DFT results

At the PET-OMAD-S+D3(BJ) (machine-learned potential) level, a 2D sheet of ordered Cd₀.₅Hg₀.₅Br₂ (C2/m, #12) (1 layer) shows a cleavage energy of 0.31 J/m2.